{"formula": "non-crystalline B₁₉.₄Si₁₇.₂O₆₃.₄", "xc": "r2SCAN+rVV10", "remark": "a learned potential made the glass", "longitudinal speed of sound [km/s]": 4.63, "transverse speed of sound [km/s]": 2.72}